Computed values

Compound	Space group	Functional	G-modulus [GPa]	E [GPa]	Poisson's ratio ν	D_calc [g/cc]	B [GPa]	AU
silver chromium niobium sulfide (Ag2Cr3NbS8)	C2	r2SCAN meta-GGA	23.0	63.4	0.37	4.43	84.3	0.99